{"formula": "rhombohedral Ba3As2O8(0001)/cubic MgRh2O4(111)", "xc": "r2SCAN+rVV10", "separation work [J/m^2]": 1.90, "shortest distance across the interface [Å]": 2.00, "dipole-induced potential shift at the interface [eV]": -1.35}